Computed values

P [P-3m1], electrons by HSE06+SOC → maximum S²σ/τ at 300 K for abs(S) ≥ 100 μV/K 20 ×10¹⁰ W/(m K² s), maximum S²σ/τ at 600 K for abs(S) ≥ 100 μV/K 76 ×10¹⁰ W/(m K² s)
YSnF7 [P21/c], p-type transport by HSE06+SOC (remark: The holes are so heavy that they may hop rather than move in bands, which the calculation assumes) → peak τ-scaled power factor σS²/τ at 300 K 2.6 ×10¹⁰ W/(m K² s), peak τ-scaled power factor σS²/τ at 600 K 2.4 ×10¹⁰ W/(m K² s), peak τ-scaled power factor σS²/τ at 900 K 2.7 ×10¹⁰ W/(m K² s)
ZnInAlTeSe3 [P1], electrons by r2SCAN+SOC → maximum S²σ/τ at 300 K for abs(S) ≥ 100 μV/K 1.7 ×10¹⁰ W/(m K² s), maximum S²σ/τ at 600 K for abs(S) ≥ 100 μV/K 10 ×10¹⁰ W/(m K² s), maximum S²σ/τ at 900 K for abs(S) ≥ 100 μV/K 31 ×10¹⁰ W/(m K² s)
Sr3InP3 [Pnma], negative charge carriers (e⁻) by r2SCAN+SOC → maximum S²σ/τ at 300 K for abs(S) ≥ 100 μV/K 6.1 ×10¹⁰ W/(m K² s)
BaSr2S3 [P-3m1], holes by r2SCAN+SOC → maximum S²σ/τ at 300 K for abs(S) ≥ 100 μV/K 12 ×10¹⁰ W/(m K² s)
BaLaAuS3 [Cmcm], holes by HSE06+SOC → maximum S²σ/τ at 300 K for abs(S) ≥ 100 μV/K 5.5 ×10¹⁰ W/(m K² s)
Ti3O5(OH)2 [C2/m], p-type transport by HSE06+SOC (remark: The holes are so heavy that they may hop rather than move in bands, which the calculation assumes) → peak τ-scaled power factor σS²/τ at 600 K 7.2 ×10¹⁰ W/(m K² s), peak τ-scaled power factor σS²/τ at 900 K 7.3 ×10¹⁰ W/(m K² s)
Mg2TaN3 [C2/m], p-type transport by r2SCAN+SOC → peak τ-scaled power factor σS²/τ at 300 K 13 ×10¹⁰ W/(m K² s), peak τ-scaled power factor σS²/τ at 600 K 39 ×10¹⁰ W/(m K² s), peak τ-scaled power factor σS²/τ at 900 K 63 ×10¹⁰ W/(m K² s)
KErS2 [R-3m], negative charge carriers (e⁻) by DFT-HSE06 → peak τ-scaled power factor σS²/τ at 300 K 12 ×10¹⁰ W/(m K² s), peak τ-scaled power factor σS²/τ at 600 K 34 ×10¹⁰ W/(m K² s), peak τ-scaled power factor σS²/τ at 900 K 62 ×10¹⁰ W/(m K² s)
BaGaAlSe4 [P4/nbm], negative charge carriers (e⁻) by HSE06+SOC → peak τ-scaled power factor σS²/τ at 300 K 2.6 ×10¹⁰ W/(m K² s)
CoSc7Br12 [R-3], electrons by HSE06+SOC (remark: The electrons are so heavy that they may hop rather than move in bands, which the calculation assumes) → peak τ-scaled power factor σS²/τ at 300 K 4.6 ×10¹⁰ W/(m K² s), peak τ-scaled power factor σS²/τ at 600 K 3.8 ×10¹⁰ W/(m K² s), peak τ-scaled power factor σS²/τ at 900 K 3.1 ×10¹⁰ W/(m K² s)
Cu2BeGeTe4 [I-4], holes by r2SCAN+SOC (remark: The undoped crystal's own electrons and holes change the coefficient by 10 μV/K or more up to 10¹⁹ per cm³ at 300 K, up to 10²⁰ at 600 K and up to 10²⁰ at 900 K, and the second set's often at heavier doping and lower temperature too. Those values, of which some even have their sign reversed, hang on the gap, and on giving electrons and holes the same relaxation time. r2SCAN usually makes a gap too narrow. HSE06 gives these bands a gap of 0.52 eV) → maximum S²σ/τ at 300 K for abs(S) ≥ 100 μV/K 4.9 ×10¹⁰ W/(m K² s), maximum S²σ/τ at 600 K for abs(S) ≥ 100 μV/K 17 ×10¹⁰ W/(m K² s), maximum S²σ/τ at 900 K for abs(S) ≥ 100 μV/K 38 ×10¹⁰ W/(m K² s)
Sr2MgWN4 [Pmmn], holes by r2SCAN+SOC → peak τ-scaled power factor σS²/τ at 300 K 20 ×10¹⁰ W/(m K² s), peak τ-scaled power factor σS²/τ at 600 K 40 ×10¹⁰ W/(m K² s), peak τ-scaled power factor σS²/τ at 900 K 48 ×10¹⁰ W/(m K² s)
BaAlGeF [P4/nmm], p-type transport by r2SCAN+SOC (remark: The undoped crystal's own electrons and holes change the coefficient by 10 μV/K or more up to 10²⁰ per cm³ at 300 K, up to 10²¹ at 600 K and up to 10²¹ at 900 K, and the second set's often at heavier doping and lower temperature too. Those values hang on the overlap, and on giving electrons and holes the same relaxation time. r2SCAN can close a real gap. HSE06 gives these bands no gap) → peak τ-scaled power factor σS²/τ at 600 K 13 ×10¹⁰ W/(m K² s), peak τ-scaled power factor σS²/τ at 900 K 18 ×10¹⁰ W/(m K² s)
LaRhC2 [P41], holes by r2SCAN+SOC (remark: The undoped crystal's own electrons and holes change the coefficient by 10 μV/K or more up to 10²⁰ per cm³ at 300 K, up to 10²⁰ at 600 K and up to 10²¹ at 900 K, and the second set's often at heavier doping and lower temperature too. Those values hang on the gap, and on giving electrons and holes the same relaxation time. r2SCAN can close a real gap. HSE06 gives these bands a gap of 0.19 eV) → peak τ-scaled power factor σS²/τ at 300 K 12 ×10¹⁰ W/(m K² s), peak τ-scaled power factor σS²/τ at 600 K 19 ×10¹⁰ W/(m K² s), peak τ-scaled power factor σS²/τ at 900 K 21 ×10¹⁰ W/(m K² s)
Hf2RuPdSb2 [I-42d], holes by HSE06+SOC → peak τ-scaled power factor σS²/τ at 300 K 14 ×10¹⁰ W/(m K² s), peak τ-scaled power factor σS²/τ at 600 K 41 ×10¹⁰ W/(m K² s), peak τ-scaled power factor σS²/τ at 900 K 75 ×10¹⁰ W/(m K² s)